Computed values

Crystal  Functional  RPA correction to the formation energy [eV atom⁻¹]
half-Heusler ZrCoBi  derived from r2SCAN and from the RPA on formation and cohesion (on PBE's orbitals)  -0.10